Calculated properties

crystal & symmetry & theory & result \\
\hline
monoclinic Ag-Zn-Ga compound Ag₂Zn₈Ga & #12 & PET-OMAD-S (machine-learned potential) & unit cell volume (22 atoms) 323.9 Å³ \\
Li6Mg4O7 & R-3m & DFT (r2SCAN) & unit cell volume (hexagonal axes, Z = 3) 433.5 Å³ \\
tetragonal manganese rhodium germanide (MnRh₂Ge₄) & #123 & DFT (r2SCAN) & unit cell volume (Z = 1) 103.7 Å³; volume per atom 14.81 Å³ \\
monoclinic Fe-Pt-Ni compound FePt₂Ni & #12 & DFT-PBEsol & unit cell volume (Z = 2) 105.4 Å³ \\
triclinic copper molybdenum oxide (Cu₃Mo₂O₉) & #2 & r2SCAN+U & unit cell volume 375.2 Å³; number of atoms in the cell 28 \\
cubic Rh-Ag compound Rh₇Ag & #225 & DFT (r2SCAN) & unit cell volume (32 atoms) 451.3 Å³ \\
cubic barium scandium bismuth oxide (Ba₂ScBiO₆) & #225 & vdW-DF3-opt1 & unit cell volume 588.0 Å³; number of formula units Z 4 \\
cubic sodium yttrium cobalt oxide (NaYCo₄O₈) & #216 & DFT (r2SCAN) & unit cell volume 585.3 Å³; number of formula units Z 4 \\
trigonal CsGa(SeO₄)₂ & #147 & r2SCAN+rVV10 & unit cell volume (Z = 1) 188.9 Å³; volume per atom 15.74 Å³ \\
orthorhombic Ta-Nb-Mo compound TaNbMo₂ & #47 & DFT (r2SCAN) & unit cell volume 66.70 Å³; number of atoms in the cell 4; volume per atom 16.68 Å³ \\
orthorhombic Nb-V-Rh-Ni compound Nb₅VRhNi & #25 & hybrid DFT (HSE06) & unit cell volume 127.0 Å³; number of formula units Z 1 \\
rhombohedral hafnium aluminum carbide (Hf₃Al₄C₆) & #166 & DFT (r2SCAN) & unit cell volume (hexagonal axes, Z = 3) 464.5 Å³ \\
CoPt2NiSi4 & Pm & DFT (LDA) & unit cell volume (8 atoms) 104.3 Å³ \\
tetragonal nickel silver selenide (Ni₅AgSe) & #123 & SevenNet-0 (machine-learned potential) & unit cell volume 88.70 Å³; number of formula units Z 1 \\
trigonal Rh-Pt-Al compound RhPt₂Al₂ & #164 & r2SCAN+SOC & unit cell volume 75.00 Å³; number of formula units Z 1 \\
rhombohedral silver palladium bromide (Ag₂PdBr₆) & #148 & r2SCAN+rVV10 & unit cell volume (hexagonal axes) 691.7 Å³; number of formula units Z 3 \\
CoZnGe & Pnma & DFT (r2SCAN) & unit cell volume (Z = 4) 162.8 Å³ \\
cubic aluminum indium nitride (AlIn₃N₄) & #221 & DFT (LDA) & unit cell volume 92.33 Å³; number of atoms in the cell 8 \\
cubic beryllium indium sulfide (BeIn₂S₄) & #227 & hybrid DFT (HSE06) & unit cell volume 1104 Å³; number of formula units Z 8 \\
monoclinic MgSbS₂Br & #12 & DFT (LDA) & unit cell volume 437.3 Å³; number of atoms in the cell 20; volume per atom 21.86 Å³ \\
orthorhombic Cu₂InGaSe₂S₂ & #42 & r2SCAN+rVV10 & unit cell volume 676.5 Å³; number of formula units Z 4; volume per atom 21.14 Å³ \\
monoclinic copper zinc oxide (CuZn₅O₆) & #8 & DFT-PBE & unit cell volume (24 atoms) 294.2 Å³ \\
hexagonal Sr₂CaPtSbTe₂ & #194 & DFT (r2SCAN) & unit cell volume (Z = 2) 440.6 Å³ \\
B11 TiAu & #129 & vdW-DF3-opt2 & unit cell volume (Z = 2) 66.88 Å³ \\